{"compound": "Bi2Se2Te", "space_group": "R3m, #160", "system": "+2% biaxial strain in the (0001) plane", "method": "GFN1-xTB (tight binding)", "E(ε) − E(0) [meV/atom]": 4.132, "average in-plane stress (σxx + σyy)/2 (tensile > 0) [GPa]": 1.218}
{"compound": "TiSeS4", "space_group": "P2/m, #10", "system": "-1.2% biaxial strain in the (100) plane", "method": "DFT (LDA)", "remark": "doubtful: it relaxed to a cell whose proportions differ from the given one's by over 8%", "E(ε) − E(0) [meV/atom]": 2.922, "average in-plane stress (σxx + σyy)/2 (tensile > 0) [GPa]": -2.113}
{"compound": "wolframite InTaO4", "space_group": "P2/c, #13", "system": "+6.75% shear strain between [100] and [010]", "method": "DFT-r2SCAN", "E(ε) − E(0) [meV/atom]": 12.95, "shear stress [GPa]": 5.047}
{"compound": "VMo2NbO8", "space_group": "P2/m", "system": "+1% biaxial strain in the (100) plane", "method": "PET-MAD-S 1.6 (machine-learned potential)", "E(ε) − E(0) [meV/atom]": 1.661, "average in-plane stress (σxx + σyy)/2 (tensile > 0) [GPa]": 2.450}